monoclinic La₆SiSe₃S₂ (C2/m); r²SCAN+rVV10; Fermi-level DOS projected onto La 5d orbitals (per eV per La atom): 0.59; Fermi-level DOS projected onto La 4f orbitals (per eV per La atom): 0.12; Fermi-level DOS projected onto Si 3p orbitals (per eV per Si atom): 0.13; Fermi-level DOS projected onto Se 4p orbitals (per eV per Se atom): 0.061; Fermi-level DOS projected onto S 3p orbitals (per eV per S atom): 0.041
monoclinic Ga₂₁Ni₁₀Yb₄ (C2/m); DFT-r2SCAN; Fermi-level DOS projected onto Yb 5d orbitals (per eV per Yb atom): 0.35; Fermi-level DOS projected onto Yb 4f orbitals (per eV per Yb atom): 1.29; Fermi-level DOS projected onto Ni 3d orbitals (per eV per Ni atom): 0.37; Fermi-level DOS projected onto Ga 4s orbitals (per eV per Ga atom): 0.040; Fermi-level DOS projected onto Ga 4p orbitals (per eV per Ga atom): 0.21
Rb2PaUTe4 (P2/m); r²SCAN+rVV10; Fermi-level DOS projected onto Pa 6d orbitals (per eV per Pa atom): 0.36; Fermi-level DOS projected onto Pa 5f orbitals (per eV per Pa atom): 1.06; Fermi-level DOS projected onto U 6d orbitals (per eV per U atom): 0.42; Fermi-level DOS projected onto U 5f orbitals (per eV per U atom): 0.16; Fermi-level DOS projected onto Te 5s orbitals (per eV per Te atom): 0.003; Fermi-level DOS projected onto Te 5p orbitals (per eV per Te atom): 0.037
BaInGa2Ge (Imm2); DFT-r2SCAN; Fermi-level DOS projected onto Ge 4p orbitals (per eV per Ge atom): 0.13